r²SCAN gives orthorhombic Na5MnS4 in Pmmn a rate of change of the band gap with pressure of 28.2 meV/GPa, a calculated change in band gap per unit volumetric strain of -0.84 eV, a calculated derivative of the smallest direct gap with respect to ln V of -0.84 eV, a fractional change in magnetic moment per fractional change in volume of 0.17 and a bulk modulus under hydrostatic loading of 29.9 GPa. r²SCAN gives the monoclinic Zr2V2C3(100) surface in C2/m (top layer a half layer of C, then Zr) a mean of the two principal surface stresses (tension positive) of -0.5 N/m. HSE06 predicts that tetragonal Na2CaBr4 in I4/mmm has an E_f of -1.8 eV per atom. r2SCAN+rVV10 gives a film of AlInN2(100) [wurtzite (11-20)] on Sb2Se3(100) an interface separation energy of 0.531 J m⁻², a shortest interfacial contact distance of 2.17 Å and an interfacial dipole energy of -0.661 eV. EAM (force field) gives tetragonal Ti3Mo2Al in P4/mmm (remark: doubtful: it relaxed to a cell whose proportions differ from the given one's by over 8%; without LO-TO splitting) a maximum zone-center phonon frequency (no LO-TO splitting) of 269 1/cm. r2SCAN+rVV10 predicts that a-Si0.91Zr0.09O1.02N0.65 (remark: a learned potential made the glass) has a density of 2.86 g/cm3. a hydrogen-like model (on r2SCAN's band mass) gives an interstitial hydrogen atom (H_i) in rhombohedral In3GaO6 in R-3 (remark: a hydrogen-like estimate) an E_C − E_D of 0.02 eV and a deepest defect level measured from the nearest band edge of 0.02 eV. r²SCAN predicts that LaNiRhGaSn in P4/nmm has a DOS at E_F of 0.67 per eV per atom. r2SCAN+U gives thallium jarosite (TlFe3(SO4)2(OH)6) a bulk modulus K of 50 GPa. r2SCAN+U predicts that tetragonal Rb4NpF10 in I4/m has a local magnetic moment on Np of 1.29 μ_B. GGA-PBEsol predicts that Cu2Ge3S2Se3 in R3m (at 0.5 GPa) has a DOS within ~0.2 eV of E_F of 0.460 states/eV per atom. r2SCAN+rVV10 gives K2SrInAs2 in Pmc21 a plasma energy of 1.68 eV, a √⟨v_F²⟩ of 4.03 ×10⁵ m/s, a λ × ρ_0 of 73.0 ×10⁻¹⁶ Ω m², a minimum plasma energy ħω_p of 0.51 eV, a highest plasma frequency ω_p in any direction of 2.62 eV and a product of resistivity and electron mean free path along the most favourable axis of 31.1 ×10⁻¹⁶ Ω m². r²SCAN predicts that rhombohedral CdAl4As4S in R3m has an orientationally averaged effective hole mass (harmonic average) of 0.328 m_0, a modulus of rigidity (Hill average) of 38.10 GPa, a polycrystalline Young's modulus (Hill) of 97.29 GPa, a C11 of 131.0 GPa and a C12 of 45.51 GPa. r2SCAN+U+rVV10 gives tetragonal K4CrCl6 in P4/mnc a Curie–Weiss θ of -1.6 K. WC gives cubic LiHfCoGe in F-43m (with the lattice vectors of LiHfIrGe) a magnetic moment of 0.0 μB per atom. r²SCAN gives orthorhombic ScTiO3 in Pnma a density of 4.48 g/cm3, a formation energy with respect to competing phases of 72 meV per atom and a cohesion energy of 6.87 eV per atom. CAM-B3LYP gives tetragonal Rb2InBr4Cl in I4mm a calculated band gap E_g of 6.5 eV. r2SCAN shifted to the HSE06 gap gives monoclinic Na2Al2As3 in P21/c a calculated offset of the absorption onset above the band gap of 0.13 eV, an energy at which direct absorption first reaches 10 per micrometre of 2.88 eV, a direct contribution to the absorption coefficient at 589 nm of 2.1 per μm and a maximum theoretical PV efficiency for a 0.5-micrometer-thick absorber (direct absorption only) of 21.6 %. r2SCAN+rVV10 with HSE06 band edges gives the Os(0001)/1L-MoSSe (Se side down) junction (remark: this method failed a lab check: a barrier's change between two contacts, against spectra) an electron barrier height of 0.955 eV and a hole barrier height of 0.992 eV. r²SCAN gives Rb2ScF5 in C2/m a V_zz(Sc) of -1.63 ×10²¹ V/m², an EFG asymmetry parameter η at the Sc site of 0.73, a size of the Sc NMR quadrupolar coupling C_Q of 8.69 MHz and a highest zero-field quadrupole resonance frequency of the Sc nuclei of 1.76 MHz. r²SCAN predicts that rhombohedral MgPd6In8 in R-3 has a L* value of 80, an a* value of -1, a CIELAB yellow-blue coordinate b* of 2 and a CIELAB chroma of 2. r2SCAN+rVV10 shifted to the HSE06 gap gives monoclinic UOI3 in C2/m a calculated offset of the absorption onset above the band gap of 0.08 eV, an energy at which direct absorption first reaches 10 per micrometre of 2.08 eV, a direct contribution to the absorption coefficient at 589 nm of 11 per μm and a maximum theoretical PV efficiency for a 0.5-micrometer-thick absorber (direct absorption only) of 30.5 %. r²SCAN predicts that hexagonal Sc3NiPd2Sn3 in P-62m has a shear modulus of elasticity of 58.2 GPa, an elastic modulus of 149 GPa, a lateral contraction ratio ν of 0.28, a density of 7.53 g/cm3, a bulk modulus under hydrostatic loading of 114 GPa and an elastic anisotropy index Aᵁ of 0.29. r²SCAN gives tetragonal Na2Ti2Sb2O in I4/mmm a distance to the convex hull of 0.0 meV per atom, a cohesion energy of 4.03 eV per atom, a density of 4.65 g/cm3 and an E_form (SOC) of -1.255 eV per atom. GGA-PBEsol gives FeCoNi in P4/mmm a C13 of 168.9 GPa, a C33 of 308.3 GPa, a C44 of 139.8 GPa, a largest atomic spin magnetic moment of 2.406 μ_B, a Poisson's ratio (Hill) of 0.295 and an aggregate compressional wave velocity V_P of 6.141 km s⁻¹. Experimentally, FeCoNi (Fm-3m) has a Poisson's ratio of 0.35 (polycrystal). r²SCAN gives orthorhombic palladium tetrafluoride in Fdd2 a bulk modulus K of 40 GPa. HSE06 predicts that tetragonal KBiTi2O6 in P4mm (remark: doubtful: it relaxed to a cell whose proportions differ from the given one's by over 8%) has a lowest optical-branch frequency at the BZ center (negative for an imaginary mode) of 103.2 1/cm. r2SCAN+U predicts that the (221) surface of CrO in Cccm (ending in half a plane of Cr over O) has a shift of the outer Cr atoms toward the vacuum, relative to the slab midplane of -0.82 Å. r2SCAN+rVV10 gives monoclinic AgPbBrCl2 in P21/m an electron effective mass along b of 0.40 m_0, an electron effective mass m_e* at 19° from a of 0.47 m_0 and a m_e* at 19° from the ab-plane normal of 0.58 m_0. optB88-vdW predicts that monoclinic NaIBr2 in C2/m has a volume of 38 Å³ per atom. r2SCAN + spin-orbit coupling gives Cu2MnAlTe4 in I-42m an orbital moment of Cu for c-axis magnetisation of -0.003 μ_B and a m_L(Cu) with spins along the a direction of -0.008 μ_B. AM05 predicts that monoclinic Sc6Pt4AlGa in C2/m has a DOS within ~0.4 eV of E_F of 0.609 states/eV per atom.